FNSr₂ [#166] | r2SCAN, of the electrons alone, at long wavelengths | refraction index: 2.065 | birefringence: 0.178
Li2EuCu2Ge2 [R-3m] | PBE | computed band gap E_g: 0.00 eV
BiCGaS [#160], two-dimensional crystal, 2 layers | PBE+D3(BJ) | cleavage energy: 0.37 J/m^2
AuGaZr [#216] | r²SCAN | magnetic moment per atom: 0.00 μB per atom
Cl₃FSi₂ [#8] | HSE06 | computed E_g (direct): 2.94 eV
α-SnCN₂H₅I₃ [#38] | LDA (remark: doubtful: the gap is so narrow that the bands may be inverted) | reciprocal of the direction-averaged inverse hole effective mass: 0.046 mₑ
Ag₈AuIn₂Sb [#38], +1.6% biaxial strain in the (001) plane, other dimensions held | PBEsol | computed band gap E_g: 0.00 eV
HgC₂H₆ [#14] | r2SCAN+D4 | D_calc: 3.90 g/cm^3 | energy above the convex hull of competing phases: 175 meV/atom